Computed values

Task: estimate the r2SCAN+rVV10 result for LuZr2Ti3CuTe2 (#38).
Answer: mean atomic volume 19.8 Å³/atom

Task: estimate the r2SCAN+rVV10 result for the 1L-GeSe/Ni(111) interface (remark: the sheet didn't stay whole).
Answer: ideal work of separation (unrelaxed) 1.966 J/m², interlayer distance 2.139 angstrom, work function Φ of the contact 4.974 eV and sheet-induced vacuum level shift -0.526 eV

Task: estimate the DFT-PBEsol result for ordered Zr0.5Ti0.5Si0.5Ge0.5 (#47) ((1,1) superlattice).
Answer: E_form -0.58 eV per atom

Q: What does r2SCAN+rVV10 give for Ba(PF6)2 (#1)?
A: The band-gap shift per unit pressure is 79.7 meV/GPa, the calculated band-gap deformation potential dE_g/d ln V is -1.61 eV, the calculated direct-gap volume deformation potential aV is -1.91 eV and the hydrostatic bulk modulus is 20.2 GPa.

Task: estimate the DFT-r2SCAN result for ZrW2 (Fd-3m).
Answer: resistivity temperature coefficient α at room temperature 0.36 % per K, resistivity ρ at T = 77 K 1.6 micro-ohm cm, 8 nm wire resistivity at room temperature along the best of three axes 31 micro-ohm cm, current-weighted MFP at room temperature 16 nm, Drude momentum relaxation time at room temperature 20 fs and electronic thermal conductivity from the Wiedemann–Franz law at room temperature 64 W/mK

Q: What does DFT-r2SCAN give for intermetallic Ca5Al2Sn (#140) (remark: metallic, and in good metals electrons carry most of the heat)?
A: The B/G ratio is 1.57, the longitudinal wave speed cL is 4.84 km/s, the vt is 2.84 km/s, the mean sound speed is 3.15 km/s, the characteristic Debye temperature Θ is 297 K and the κ_min is 0.59 W/mK.

Q: What does DFT-r2SCAN give for Ca3Pd4Ge4 (calcium palladium germanide) (#71)?
A: The spectral bandwidth of optical hyperbolicity is 0.00 eV, the CIELAB chroma is 6, the lightness in CIE L*a*b* colour space is 78.8, the CIELAB red–green component is -2, the b* value is 5 and the minimum plasma frequency over polarization directions is 3.12 eV.

Task: estimate the r2SCAN+SOC result for CaRhN (calcium rhodium nitride) (#131).
Answer: calculated E_gap 0.00 eV

Task: estimate the r2SCAN with HSE06 band edges result for As_Ge in Sr2GeO4 (#70).
Answer: ZPL for capture of a valence-band hole (initial charge state -1) 3.96 eV, reorganization energy for hole capture by the q = -1 defect 1.38 eV, mean phonon energy ħω for hole capture at q = -1 56 meV, lower-bound estimate of the Huang–Rhys parameter S for hole trapping in charge state -1 24.6, classical hole capture barrier from the configuration coordinate diagram (initial charge -1) 1.21 eV and Eem (radiative h⁺ capture, initial charge -1) 2.58 eV

Task: estimate the DFT-r2SCAN result for TiMn3Co4 (Im-3m).
Answer: magnetic moment per atom 1.65 Bohr magnetons per atom

Q: What does DFT-r2SCAN give for Ba2SrNb5O15 (barium strontium niobium oxide) (#127)?
A: The calculated E_gap is 0.00 eV.

Q: What does DFT-r2SCAN give for intermetallic CaTaRh (#129)?
A: The principal component of the electric field gradient at the calcium site is -1.23 ×10²¹ V/m², the (Vxx − Vyy)/Vzz at the Ca site is 0.00, the absolute value of the nuclear quadrupole coupling constant of calcium is 1.21 MHz, the highest-frequency Ca NQR line is 0.260 MHz, the principal component of the electric field gradient at the tantalum site is 18.9 ×10²¹ V/m² and the (Vxx − Vyy)/Vzz at the Ta site is 0.00.

Task: estimate the DFT-r2SCAN result for Sr5In2Ge (strontium indium germanide) (#140).
Answer: number of electrons per f.u. not assigned to any atom 0.02

Task: estimate the DFT-r2SCAN result for Tc2Ge (technetium germanide) (#139).
Answer: r2SCAN plasma frequency 5.64 eV, r2SCAN square-wire resistivity ρ (w = 8 nm, T = 300 K) 27.2 micro-ohm cm, phonon contribution to the resistivity at 77 K (Ziman formula, r2SCAN meta-GGA) 2.39 micro-ohm cm, Drude relaxation time at room temperature (r2SCAN) 8.3 fs, temperature coefficient of resistivity (TCR) due to electron-phonon scattering at room temperature, calculated with r2SCAN 0.372 % per K and resistivity anisotropy ρ_max/ρ_min (r2SCAN) 1.65

Task: estimate the r2SCAN with HSE06 band edges result for V_W in Fr2ZrW3O12 (francium zirconium tungsten oxide) (#5) (Wyckoff site 2b, x = 0, y = 0.48, z = 0.5) (remark: further charges may be stable).
Answer: (-4/-6) transition level above the valence band 2.64 eV and (-4/-6) transition level below the conduction band 1.74 eV

Q: What does DFT-r2SCAN give for HfTiC (Pmmn)?
A: The bulk modulus K is 150 GPa.

Q: What does HSEsol give for LiSr2SiF (Pmma)?
A: The magnetic moment per atom is 0.00 Bohr magnetons per atom.

Q: What does r2SCAN+rVV10 give for a (10-1) slab of CaLa5Te6 (calcium lanthanum telluride) (#12) (top layer CaLa5Te6, then CaLa5Te6)?
A: The mean of the two principal surface stresses (tension positive) is 1.2 N/m.

Q: What does r2SCAN with HSE06 band edges give for interstitial O in RbLiMoO4 (Cc) (in the growth that favours it most)?
A: The ΔHf (EF = E_VBM + Eg/2) is 2.14 eV.

Task: estimate the r2SCAN with HSE06 band edges result for Cl_O in δ′-SrSiO3 (4e Wyckoff site, (x, y, z) = (0.4, 0.63, 0.55)).
Answer: number of unpaired spins in charge state +1 0.00, number of unpaired spins in charge state 0 1 and number of unpaired spins in charge state -1 0.00

Task: estimate the DFT-HSE06 result for a (010) slab of Mg3Se2S (#9) (top layer Mg2SeS, then Mg2Se2, from the bulk band edges).
Answer: CBM depth below vacuum 2.98 eV

Task: estimate the DFT-r2SCAN result for Sc3CoP2 (Pnma).
Answer: elastic shear modulus 73 GPa and Young's modulus 181 GPa

Task: estimate the DFT-r2SCAN result for Hf2RuPdSb2 (hafnium ruthenium palladium antimonide) (#122).
Answer: density-of-states mass of conduction electrons 1.2 mₑ, effective density of states for electrons at room temperature 3.5e+19 cm^-3, energy of the next conduction band above the lowest one 0.00 eV, mh 0.55 mₑ, m*_DOS,h 1.5 mₑ and VB effective density of states at room temperature 4.8e+19 cm^-3

Q: What does DFT-r2SCAN give for Na4ScSbO6 (#5) (600 K)?
A: The phonon thermal conductivity in the a direction inside one 100 nm grain is 2.4 W/mK, the intragrain lattice thermal conductivity along b for a grain size of 100 nm is 2.3 W/mK and the phonon thermal conductivity in the c direction inside one 100 nm grain is 1.8 W/mK.

Q: What does r2SCAN+rVV10 with HSE06 band edges give for Co_Sc in ScInTe3 (scandium indium telluride) (#36)?
A: The number of unpaired spins in charge state 0 is 0.00, the number of unpaired spins in charge state -1 is 3 and the number of unpaired spins in charge state -2 is 2.

Q: What does DFT-r2SCAN give for SrAl2Si2O8 (#14)?
A: The mh at 5° to [001] is 9.0 mₑ, the hole effective mass along b is 15 mₑ and the effective mass of holes at 5° to the bc-plane normal is 18 mₑ.

Task: estimate the DFT-HSE06 result for HfPd2Cu (I4/mmm).
Answer: E_form -0.76 eV per atom

Q: What does r2SCAN+rVV10 give for KTlMgBr4 (potassium thallium magnesium bromide) (#11)?
A: The electron effective mass is 0.73 mₑ.

Q: What does DFT-r2SCAN give for EuOs2P2 (I4/mmm)?
A: The principal component of the electric field gradient at the europium site is -8.83 ×10²¹ V/m², the (Vxx − Vyy)/Vzz at the Eu site is 0.00, the absolute value of the nuclear quadrupole coupling constant of europium is 193 MHz, the highest-frequency Eu NQR line is 57.8 MHz and the (Vxx − Vyy)/Vzz at the P site is 0.00.

Q: What does r2SCAN+rVV10 give for PbCeAg2Br8 (lead cerium silver bromide) (#2)?
A: The Ce 4f PDOS per atom integrated over occupied states is 1.0, the cerium 4f band centre (filled states only, valence band top at zero) is -1.49 eV, the Br 4p PDOS per atom integrated over occupied states is 5.3 and the bromine 4p band centre (filled states only, valence band top at zero) is -2.30 eV.

Task: estimate the DFT-r2SCAN result for Y3Co2B2N3 (I4/mmm).
Answer: elastic shear modulus 122 GPa, Young's modulus 303 GPa, ν 0.25, crystal density 6.26 g/cc, hydrostatic bulk modulus 199 GPa and universal anisotropic index 0.08

Q: What does HSE06+D3 give for C2H8MgN2O4S2 (P21/c) (at 8 GPa)?
A: The calculated minimum vertical band gap is 4.997 eV.